Calculated properties

We ran r²SCAN on tetragonal Ca5Pd4In intermetallic (P4/mmm) and found that its Fermi-level DOS projected onto Ca 3d orbitals (per eV per Ca atom) is 0.31, its Fermi-level DOS projected onto Pd 4d orbitals (per eV per Pd atom) is 0.11, its Fermi-level DOS projected onto In 5s orbitals (per eV per In atom) is 0.057 and its Fermi-level DOS projected onto In 5p orbitals (per eV per In atom) is 0.92.

When Bi2CoRhO6 (P21/c) is calculated with r²SCAN+U, the Fermi-level DOS projected onto Bi 6s orbitals (per eV per Bi atom) is 0.064, the Fermi-level DOS projected onto Bi 6p orbitals (per eV per Bi atom) is 0.042, the Fermi-level DOS projected onto Co 3d orbitals (per eV per Co atom) is 0.089, the Fermi-level DOS projected onto Rh 4d orbitals (per eV per Rh atom) is 0.96 and the Fermi-level DOS projected onto O 2p orbitals (per eV per O atom) is 0.20.

We ran r²SCAN on Ta3CrB8 (P6/mmm) and found that its Fermi-level DOS projected onto Ta 5d orbitals (per eV per Ta atom) is 0.49, its Fermi-level DOS projected onto Cr 3d orbitals (per eV per Cr atom) is 0.45 and its Fermi-level DOS projected onto B 2p orbitals (per eV per B atom) is 0.085.

We ran r²SCAN on tetragonal Mg5NiRh4 intermetallic (P4/mmm) and found that its Fermi-level DOS projected onto Ni 3d orbitals (per eV per Ni atom) is 0.50 and its Fermi-level DOS projected onto Rh 4d orbitals (per eV per Rh atom) is 0.55.

When Sc2Zn16Ge (R3m) is calculated with r²SCAN, the Fermi-level DOS projected onto Sc 3d orbitals (per eV per Sc atom) is 0.83, the Fermi-level DOS projected onto Zn 3d orbitals (per eV per Zn atom) is 0.007, the Fermi-level DOS projected onto Ge 4s orbitals (per eV per Ge atom) is 0.059 and the Fermi-level DOS projected onto Ge 4p orbitals (per eV per Ge atom) is 0.19.

We ran r²SCAN on monoclinic Cu2Ge2As3P (C2) and found that its Fermi-level DOS projected onto Cu 3d orbitals (per eV per Cu atom) is 0.38, its Fermi-level DOS projected onto Ge 4s orbitals (per eV per Ge atom) is 0.022, its Fermi-level DOS projected onto Ge 4p orbitals (per eV per Ge atom) is 0.14, its Fermi-level DOS projected onto As 4s orbitals (per eV per As atom) is 0.027, its Fermi-level DOS projected onto As 4p orbitals (per eV per As atom) is 0.70 and its Fermi-level DOS projected onto P 3p orbitals (per eV per P atom) is 0.53.

When La2Mg4RuIr (Amm2) is calculated with r²SCAN, the Fermi-level DOS projected onto La 5d orbitals (per eV per La atom) is 1.04, the Fermi-level DOS projected onto La 4f orbitals (per eV per La atom) is 0.14, the Fermi-level DOS projected onto Ru 4d orbitals (per eV per Ru atom) is 0.81 and the Fermi-level DOS projected onto Ir 5d orbitals (per eV per Ir atom) is 0.56.

When SrMgAg4Al2 (R-3m) is calculated with r²SCAN, the Fermi-level DOS projected onto Sr 4d orbitals (per eV per Sr atom) is 0.67, the Fermi-level DOS projected onto Ag 4d orbitals (per eV per Ag atom) is 0.053 and the Fermi-level DOS projected onto Al 3p orbitals (per eV per Al atom) is 0.63.

When orthorhombic CaLaPt intermetallic (Amm2) is calculated with r²SCAN, the Fermi-level DOS projected onto Ca 3d orbitals (per eV per Ca atom) is 0.51, the Fermi-level DOS projected onto La 5d orbitals (per eV per La atom) is 0.97, the Fermi-level DOS projected onto La 4f orbitals (per eV per La atom) is 0.12 and the Fermi-level DOS projected onto Pt 5d orbitals (per eV per Pt atom) is 0.10.

We ran r²SCAN on tetragonal Ni2CoAl intermetallic (I4/mmm) and found that its Fermi-level DOS projected onto Ni 3d orbitals (per eV per Ni atom) is 0.28, its Fermi-level DOS projected onto Co 3d orbitals (per eV per Co atom) is 0.57 and its Fermi-level DOS projected onto Al 3p orbitals (per eV per Al atom) is 0.21.

When triclinic Ca4C3S (P1) is calculated with r²SCAN, the Fermi-level DOS projected onto Ca 3d orbitals (per eV per Ca atom) is 0.047, the Fermi-level DOS projected onto C 2p orbitals (per eV per C atom) is 0.010 and the Fermi-level DOS projected onto S 3p orbitals (per eV per S atom) is 0.004.

We ran r²SCAN on tetragonal Ag6SiO4(SeO4) (I41/amd) and found that its Fermi-level DOS projected onto Ag 4d orbitals (per eV per Ag atom) is 0.020, its Fermi-level DOS projected onto Si 3p orbitals (per eV per Si atom) is 0.00, its Fermi-level DOS projected onto Se 4p orbitals (per eV per Se atom) is 0.00 and its Fermi-level DOS projected onto O 2p orbitals (per eV per O atom) is 0.014.

When hexagonal CrMnRh6 intermetallic (P-6m2) is calculated with r²SCAN, the Fermi-level DOS projected onto Cr 3d orbitals (per eV per Cr atom) is 1.08, the Fermi-level DOS projected onto Mn 3d orbitals (per eV per Mn atom) is 0.45 and the Fermi-level DOS projected onto Rh 4d orbitals (per eV per Rh atom) is 0.99.

We ran r²SCAN on monoclinic Hf5O2N5 (Cm) and found that its Fermi-level DOS projected onto Hf 5d orbitals (per eV per Hf atom) is 0.15, its Fermi-level DOS projected onto O 2p orbitals (per eV per O atom) is 0.019 and its Fermi-level DOS projected onto N 2p orbitals (per eV per N atom) is 0.034.

We ran r²SCAN+rVV10 on orthorhombic La4SnSbO (Cmcm) and found that its Fermi-level DOS projected onto O 2p orbitals (per eV per O atom) is 0.064.

We ran r²SCAN on tetragonal yttrium iridium germanide (YIrGe) (P4/nmm) and found that its Fermi-level DOS projected onto Y 4d orbitals (per eV per Y atom) is 0.63, its Fermi-level DOS projected onto Ir 5d orbitals (per eV per Ir atom) is 0.18, its Fermi-level DOS projected onto Ge 4s orbitals (per eV per Ge atom) is 0.014 and its Fermi-level DOS projected onto Ge 4p orbitals (per eV per Ge atom) is 0.26.

We ran r²SCAN on TiPdP (P-62m) and found that its Fermi-level DOS projected onto Ti 3d orbitals (per eV per Ti atom) is 1.12, its Fermi-level DOS projected onto Pd 4d orbitals (per eV per Pd atom) is 0.14 and its Fermi-level DOS projected onto P 3p orbitals (per eV per P atom) is 0.057.

When cubic SrLaAuSn intermetallic (F-43m) is calculated with r²SCAN, the Fermi-level DOS projected onto Sr 4d orbitals (per eV per Sr atom) is 0.029, the Fermi-level DOS projected onto La 5d orbitals (per eV per La atom) is 0.074, the Fermi-level DOS projected onto La 4f orbitals (per eV per La atom) is 0.013, the Fermi-level DOS projected onto Au 5d orbitals (per eV per Au atom) is 0.003, the Fermi-level DOS projected onto Sn 5s orbitals (per eV per Sn atom) is 0.005 and the Fermi-level DOS projected onto Sn 5p orbitals (per eV per Sn atom) is 0.022.

When tetragonal Ac3I2O10 (I4/mmm) is calculated with r²SCAN, the Fermi-level DOS projected onto Ac 6d orbitals (per eV per Ac atom) is 0.010, the Fermi-level DOS projected onto Ac 5f orbitals (per eV per Ac atom) is 0.012, the Fermi-level DOS projected onto I 5p orbitals (per eV per I atom) is 0.076 and the Fermi-level DOS projected onto O 2p orbitals (per eV per O atom) is 0.12.

We ran r²SCAN on MgIn6Ga8 (R-3) and found that its Fermi-level DOS projected onto In 5s orbitals (per eV per In atom) is 0.15, its Fermi-level DOS projected onto In 5p orbitals (per eV per In atom) is 0.33, its Fermi-level DOS projected onto Ga 4s orbitals (per eV per Ga atom) is 0.11 and its Fermi-level DOS projected onto Ga 4p orbitals (per eV per Ga atom) is 0.32.

We ran r²SCAN on triclinic vanadium telluride (V2Te3) (P-1) and found that its Fermi-level DOS projected onto V 3d orbitals (per eV per V atom) is 0.44, its Fermi-level DOS projected onto Te 5s orbitals (per eV per Te atom) is 0.005 and its Fermi-level DOS projected onto Te 5p orbitals (per eV per Te atom) is 0.12.

When orthorhombic cesium mercury fluoride (CsHg2F8) (Immm) is calculated with r²SCAN, the Fermi-level DOS projected onto Hg 5d orbitals (per eV per Hg atom) is 0.36 and the Fermi-level DOS projected onto F 2p orbitals (per eV per F atom) is 0.19.

When cubic NbFe4Ir intermetallic (F-43m) is calculated with r²SCAN, the Fermi-level DOS projected onto Nb 4d orbitals (per eV per Nb atom) is 1.19, the Fermi-level DOS projected onto Fe 3d orbitals (per eV per Fe atom) is 0.82 and the Fermi-level DOS projected onto Ir 5d orbitals (per eV per Ir atom) is 0.93.

When rhombohedral In6Ga3Sn intermetallic (R32) is calculated with r²SCAN, the Fermi-level DOS projected onto In 5s orbitals (per eV per In atom) is 0.11, the Fermi-level DOS projected onto In 5p orbitals (per eV per In atom) is 0.24, the Fermi-level DOS projected onto Ga 4s orbitals (per eV per Ga atom) is 0.092, the Fermi-level DOS projected onto Ga 4p orbitals (per eV per Ga atom) is 0.27, the Fermi-level DOS projected onto Sn 5s orbitals (per eV per Sn atom) is 0.086 and the Fermi-level DOS projected onto Sn 5p orbitals (per eV per Sn atom) is 0.32.

When tetragonal La3Y4 intermetallic (I4/mmm) is calculated with r²SCAN, the Fermi-level DOS projected onto La 5d orbitals (per eV per La atom) is 0.80, the Fermi-level DOS projected onto La 4f orbitals (per eV per La atom) is 0.093 and the Fermi-level DOS projected onto Y 4d orbitals (per eV per Y atom) is 0.81.

We ran r²SCAN on hexagonal Nb2V3Mn intermetallic (P63/mmc) and found that its Fermi-level DOS projected onto Nb 4d orbitals (per eV per Nb atom) is 0.34, its Fermi-level DOS projected onto V 3d orbitals (per eV per V atom) is 0.51 and its Fermi-level DOS projected onto Mn 3d orbitals (per eV per Mn atom) is 0.43.

We ran r²SCAN on tetragonal W2Rh9Zn intermetallic (P4/mmm) and found that its Fermi-level DOS projected onto W 5d orbitals (per eV per W atom) is 0.47, its Fermi-level DOS projected onto Rh 4d orbitals (per eV per Rh atom) is 0.66 and its Fermi-level DOS projected onto Zn 3d orbitals (per eV per Zn atom) is 0.038.

We ran r²SCAN+rVV10 on Y4PtTe2Se (P2/m) and found that its Fermi-level DOS projected onto Y 4d orbitals (per eV per Y atom) is 0.76, its Fermi-level DOS projected onto Pt 5d orbitals (per eV per Pt atom) is 0.091, its Fermi-level DOS projected onto Te 5s orbitals (per eV per Te atom) is 0.006, its Fermi-level DOS projected onto Te 5p orbitals (per eV per Te atom) is 0.10 and its Fermi-level DOS projected onto Se 4p orbitals (per eV per Se atom) is 0.048.

When orthorhombic lanthanum iron silicide (LaFeSi2) (Pnma) is calculated with r²SCAN, the Fermi-level DOS projected onto La 5d orbitals (per eV per La atom) is 0.41, the Fermi-level DOS projected onto La 4f orbitals (per eV per La atom) is 0.075, the Fermi-level DOS projected onto Fe 3d orbitals (per eV per Fe atom) is 0.94 and the Fermi-level DOS projected onto Si 3p orbitals (per eV per Si atom) is 0.17.

When orthorhombic thulium platinum germanide (TmPtGe2) (Immm) is calculated with r²SCAN, the Fermi-level DOS projected onto Tm 5d orbitals (per eV per Tm atom) is 0.37, the Fermi-level DOS projected onto Pt 5d orbitals (per eV per Pt atom) is 0.14, the Fermi-level DOS projected onto Ge 4s orbitals (per eV per Ge atom) is 0.030 and the Fermi-level DOS projected onto Ge 4p orbitals (per eV per Ge atom) is 0.19.

When tetragonal SrYZn2 intermetallic (P4/mmm) is calculated with r²SCAN, the Fermi-level DOS projected onto Sr 4d orbitals (per eV per Sr atom) is 0.66, the Fermi-level DOS projected onto Y 4d orbitals (per eV per Y atom) is 1.15 and the Fermi-level DOS projected onto Zn 3d orbitals (per eV per Zn atom) is 0.010.

When orthorhombic PdPtZn3 intermetallic (Cmcm) is calculated with r²SCAN, the Fermi-level DOS projected onto Pd 4d orbitals (per eV per Pd atom) is 0.22, the Fermi-level DOS projected onto Pt 5d orbitals (per eV per Pt atom) is 0.26 and the Fermi-level DOS projected onto Zn 3d orbitals (per eV per Zn atom) is 0.007.